Computed values

TiCu₄As₂P₂ (P3m1) by r2SCAN+rVV10 -> cell volume (72 atoms) 1099 Å³
CdSnBr₄ (C2/m) by r2SCAN+rVV10 -> cell volume 376.7 Å³, number of atoms in the cell 12, volume per atom 31.39 Å³
ordered Al₀.₅In₀.₅GaS₂Se (P1) by LDA -> cell volume 224.6 Å³, number of atoms in the cell 10, volume per atom 22.46 Å³
Li₁₀Ag₂O₇ (I4̄m2) by r2SCAN -> cell volume (38 atoms) 355.7 Å³
Cr₂FeP₃ (Pnma) by r2SCAN -> cell volume (24 atoms) 302.9 Å³
Pd₃Ag₂Pb (Cmmm) by OFR2 -> cell volume (12 atoms) 200.4 Å³
Y₃IrCuNiAl₃ (P6̄) by SevenNet-0 (machine-learned potential) -> cell volume (9 atoms) 171.9 Å³
CoAl (R3̄m) by PET-OMat-S (machine-learned potential) -> cell volume (hexagonal axes) 69.53 Å³, number of formula units Z 3
BaMn₂PuO₆ (P4/mmm) by r2SCAN+U -> cell volume 118.7 Å³, number of formula units Z 1
Sr₂BiSbO₂Te₃ (Cm) by MACE-MPA-0+D3(BJ) (machine-learned potential) -> cell volume (18 atoms) 482.2 Å³
Hf₂S (P6₃/mmc) by PBE -> cell volume (Z = 2) 116.8 Å³, volume per atom 19.47 Å³
rock-salt MgS by revTPSS -> cell volume 141.7 Å³, number of atoms in the cell 8, volume per atom 17.71 Å³
BaErCuSe₃ (Cmcm) by HSEsol -> cell volume (Z = 4) 591.6 Å³
RbBr (Pm3̄m) by optB88-vdW -> cell volume (2 atoms) 69.91 Å³
Al2Ir (Pmmm) by r2SCAN -> cell volume (Z = 2) 84.91 Å³
B₅N₂As₃ (Imm2) by r2SCAN -> cell volume 204.7 Å³, number of atoms in the cell 20
SrAgAsO₄ (Cmcm) by r2SCAN+D3(BJ) -> cell volume (Z = 4) 419.9 Å³, volume per atom 15.00 Å³
ZrS2 (Fm-3m) by MACE-MPA-0 (machine-learned potential) -> cell volume 245.8 Å³, number of atoms in the cell 12
Hg2SeTe (P3m1) by PET-OMat-S (machine-learned potential) -> cell volume 135.6 Å³, number of atoms in the cell 4
Co₄Pt₃Ni (Immm) by PBEsol -> cell volume 197.3 Å³, number of atoms in the cell 16
N2O (Pnma) by r2SCAN+rVV10 -> cell volume 174.0 Å³, number of formula units Z 4
V₂CSi (R3̄m) by r2SCAN -> cell volume (hexagonal axes) 137.1 Å³, number of atoms in the cell 12, volume per atom 11.42 Å³
half-Heusler DyNiBi by r2SCAN -> cell volume (12 atoms) 265.6 Å³
Sc₃NiC₄ (Immm) by r2SCAN -> cell volume 177.9 Å³, number of formula units Z 2